Calculations on a-ZnSiWO$_x$ (Zn:Si:W = 50:30:20) with r2SCAN+rVV10 (remark: a learned potential made the glass) yield a vibrational entropy at 300 K of 2.43 k_B per atom and a zero-point energy of 78.5 meV/atom.